Computed values

At the r²SCAN+rVV10 level, Ca2La2CuAgP4 (Cm) shows a volume of the conventional unit cell (20 atoms) of 483.8 Å³ and a volume per atom of 24.19 Å³.

At the r2SCAN level, Fe3Se4 (C2/m) shows a volume of the conventional unit cell of 287.8 Å³ and a number of atoms in the cell of 14.

At the HSEsol level, antifluorite Ca2Si shows a volume of the conventional unit cell of 360.6 Å³ and a number of formula units Z of 4.

At the r2SCAN level, NaCl-type RbBr shows a volume of the conventional unit cell (Z = 4) of 332.3 Å³.

At the EAM (force field) level, TiTa (R-3m) shows a volume of the conventional unit cell (hexagonal axes, 6 atoms) of 106.5 Å³ and a volume per atom of 17.74 Å³.

At the PET-OMat-S (machine-learned potential) level, CaCrCoC2 (I-4m2) shows a volume of the conventional unit cell of 125.0 Å³, a number of atoms in the cell of 10 and a volume per atom of 12.50 Å³.

At the RPBE level, Ti4Ga3Al (Pmmm) shows a volume of the conventional unit cell (8 atoms) of 131.3 Å³ and a volume per atom of 16.41 Å³.

According to SevenNet-0 (machine-learned potential), cubic ZnTe has a volume of the conventional unit cell (8 atoms) of 236.5 Å³ and a volume per atom of 29.57 Å³.

At the PBEsol level, RbYCdN2 (P-4m2) shows a volume of the conventional unit cell of 113.6 Å³ and a number of formula units Z of 1.

At the HSE06 level, rhombohedral LaAlO3 shows a volume of the conventional unit cell (hexagonal axes) of 324.8 Å³ and a number of formula units Z of 6.

According to r²SCAN+rVV10, Rb3AuPo (P63/m) has a volume of the conventional unit cell (10 atoms) of 430.7 Å³ and a volume per atom of 43.07 Å³.

According to r2SCAN, Ru2AlSi (P4/mmm) has a volume of the conventional unit cell (4 atoms) of 50.60 Å³ and a volume per atom of 12.65 Å³.

At the r2SCAN level, Y5Pt2 (C2/c) shows a volume of the conventional unit cell (Z = 4) of 764.4 Å³.

According to AM05, Pb3SnS4 (C2/m) has a volume of the conventional unit cell of 404.7 Å³, a number of formula units Z of 2 and a volume per atom of 25.29 Å³.

According to PBEsol, BiSbS3 (C2) (remark: doubtful: it relaxed to a cell whose proportions differ from the given one's by over 8%) has a volume of the conventional unit cell of 486.6 Å³ and a number of atoms in the cell of 20.

According to PBE, Ta5WN3 (Cm) has a volume of the conventional unit cell (18 atoms) of 239.3 Å³.

According to PBEsol, Co3Bi (I4/mmm) has a volume of the conventional unit cell of 104.6 Å³ and a number of atoms in the cell of 8.

At the r2SCAN level, In3C (P-3m1) shows a volume of the conventional unit cell (Z = 2) of 175.2 Å³.

According to r2SCAN, SnGe (P63mc) has a volume of the conventional unit cell (4 atoms) of 115.1 Å³ and a volume per atom of 28.78 Å³.

According to PET-OMat-S (machine-learned potential), In3Al2As2Sb3 (Imm2) has a volume of the conventional unit cell of 621.2 Å³ and a number of formula units Z of 2.

At the r2SCAN level, Cu3Tl2SeS (R3m) shows a volume of the conventional unit cell (hexagonal axes) of 437.7 Å³ and a number of atoms in the cell of 21.

At the HISS level, NbCuSn (P63/mmc) shows a volume of the conventional unit cell (6 atoms) of 100.7 Å³ and a volume per atom of 16.78 Å³.

According to r2SCAN, ScAl4P5 (Cmc21) has a volume of the conventional unit cell of 861.6 Å³, a number of atoms in the cell of 40 and a volume per atom of 21.54 Å³.

According to r2SCAN, Hf2Ga3Al (Cmmm) has a volume of the conventional unit cell of 206.5 Å³ and a number of formula units Z of 2.